Calculations on an Al-on-Mg antisite defect (Al_{Mg}) in magnesium thioaluminate (MgAl₂S₄) in R3̄m (in the growth environment that most promotes this defect) with r2SCAN+rVV10 with HSE06 band edges yield a formation energy with Fermi level in mid gap of -0.68 eV.